DFT results

Task: estimate the r²SCAN result for tetragonal Co3NiPt5 in #107.
Answer: total magnetic moment per atom 1.0 μB/atom

Q: What does r²SCAN give for Fe2IrPd in P4/mmm?
A: The total magnetic moment per atom is 0.0 μB/atom.

Q: What does r2SCAN+rVV10 give for rhombohedral Rb4Sc3UTe8 in #166?
A: The total magnetic moment per atom is 0.2 μB/atom.

Q: What does LDA give for tetragonal MnCo5Ga2 in #139 ((110) in-plane biaxial strain of +2%)?
A: The total magnetic moment per atom is 1.1 μB/atom.